First-principles data

We ran DFT (r2SCAN) on TlSrIO$_{6}$ [#149] and found that its formation enthalpy is -1.2 eV per atom. We ran DFT (r2SCAN) on Ag$_{2}$PbSnS$_{2}$Se$_{2}$ [#5] and found that its formation enthalpy is -0.4 eV per atom. We ran DFT (r2SCAN) on CaCuScS$_{3}$ [#11] and found that its formation enthalpy is -1.8 eV per atom. When La$_{2}$SbO$_{5}$F [#14] is calculated with DFT (r2SCAN), the formation enthalpy is -3.1 eV per atom. When ordered InAs$_{0.25}$P$_{0.25}$Sb$_{0.5}$ [#82] is calculated with DFT (r2SCAN), the formation enthalpy is -0.3 eV per atom. We ran WC on LaAu$_{3}$As$_{2}$ [#12] (remark: doubtful: it includes the strain energy of another functional's geometry) and found that its formation enthalpy is -0.4 eV per atom. When Mg$_{6}$Ga$_{2}$N [#225] is calculated with DFT (r2SCAN), the formation enthalpy is -0.3 eV per atom. We ran PET-OMat-S (machine-learned potential) on ordered YTiSi$_{0.75}$Ge$_{0.25}$ [#107] and found that its formation enthalpy is -0.7 eV per atom. We ran r²SCAN+U on CaTi$_{4}$O$_{8}$ [#2] and found that its formation enthalpy is -3.2 eV per atom. We ran DFT (r2SCAN) on WRh$_{7}$ [#65] and found that its formation enthalpy is -0.2 eV per atom. We ran hybrid DFT (HSE06) on molybdenum diphosphide (MoP$_{2}$) [#205] and found that its formation enthalpy is 0.1 eV per atom. When CaNi3Zn2 [P6/mmm] is calculated with DFT (r2SCAN), the formation enthalpy is -0.3 eV per atom. When Tl2TiI4Br2 [C2/m, No. 12] is calculated with r²SCAN+rVV10, the formation enthalpy is -0.9 eV per atom. When scheelite lutetium orthoniobate [#88] is calculated with mBEEF (remark: doubtful: it includes the strain energy of another functional's geometry), the formation enthalpy is -3.4 eV per atom. We ran DFT-PBEsol on Ni$_{3}$GaSi$_{2}$ [#191] and found that its formation enthalpy is -0.5 eV per atom. When gamma-ZrNiH$_{3}$ is calculated with DFT (r2SCAN), the formation enthalpy is -0.5 eV per atom. We ran DFT (r2SCAN) on CeTb$_{3}$Se$_{6}$ [#146] and found that its formation enthalpy is -2.2 eV per atom. Measurements on Ca3V2O8 (R3c) find a formation enthalpy of -3782.5 kJ/mol (298 K). We ran DFT (r2SCAN) on Ca3V2O8 [C2/m] and found that its formation enthalpy is -3.1 eV per atom. We ran DFT (r2SCAN) on Ir$_{3}$O$_{5}$ [#31] and found that its formation enthalpy is -0.8 eV per atom. When ZrTi$_{4}$Zn [#123] is calculated with DFT (r2SCAN), the formation enthalpy is 0.0 eV per atom. When ScIrSn [#194] is calculated with DFT (r2SCAN), the formation enthalpy is -0.8 eV per atom. In the lab, GaF3 (R-3c) shows a formation enthalpy of -278 kcal/mol (single crystal, 298 K). When α-gallium trifluoride is calculated with B3LYP, the formation enthalpy is -2.8 eV per atom. Measurements on Th3Si2 (P4/mbm) find a formation enthalpy of -284.9 kJ/mol, or -0.5906 eV/atom (tetragonal, 298 K). When Th$_{3}$Si$_{2}$ [#127] is calculated with PET-OMATPES (a learned potential that was trained on r²SCAN), at its own relaxed structure and not DFT's, the formation enthalpy is -0.7 eV per atom. When Sc$_{2}$AlSiSe$_{4}$ [#164] is calculated with hybrid DFT (HSE06), the formation enthalpy is -1.4 eV per atom.